First-principles data

hexagonal K₆Na₃GaSb₄ (P6₃/mmc), Ga vacancy (V_Ga), Δμ at the growth limit of lowest defect ΔH_f; r²SCAN+rVV10 with HSE06 band edges (remark: further charges may be stable); energy of formation for net charge +3 with the electron chemical potential at the VBM 0.10 eV; energy of formation for net charge +2 with the electron chemical potential at the VBM 0.05 eV; energy of formation for net charge +1 with the electron chemical potential at the VBM 0.19 eV; energy of formation for net charge 0 with the electron chemical potential at the VBM 1.26 eV; energy of formation for net charge -1 with the electron chemical potential at the VBM 2.23 eV; energy of formation for net charge -2 with the electron chemical potential at the VBM 3.66 eV
cubic perovskite strontium titanium trioxide, interstitial Sr (Srᵢ), Δμ at the growth limit of lowest defect ΔH_f; r²SCAN with HSE06 band edges (remark: further charges may be stable; The perfect crystal gains by a distortion that a defect or a carrier set off in another calculation, so it is probably unstable at 0 K, and these numbers are for the undistorted form); energy of formation for net charge +2 with the electron chemical potential at the VBM -0.21 eV; energy of formation for net charge +1 with the electron chemical potential at the VBM 3.12 eV; energy of formation for net charge 0 with the electron chemical potential at the VBM 6.46 eV
orthorhombic HfSnO₄ (Cmmm), F substitutional on O (F_O), lattice site 4h, frac. coords 0.2 0 0.5, in the growth limit where the defect forms most readily; r²SCAN with HSE06 band edges (remark: further charges may be stable); energy of formation for net charge +1 with the electron chemical potential at the VBM -2.57 eV; energy of formation for net charge -1 with the electron chemical potential at the VBM 6.03 eV
zinc blende indium monophosphide, Pb substitutional on In (Pb_In), Δμ at the growth limit of lowest defect ΔH_f; r²SCAN+rVV10 with HSE06 band edges (remark: further charges may be stable); energy of formation for net charge +1 with the electron chemical potential at the VBM -0.04 eV; energy of formation for net charge -1 with the electron chemical potential at the VBM 2.94 eV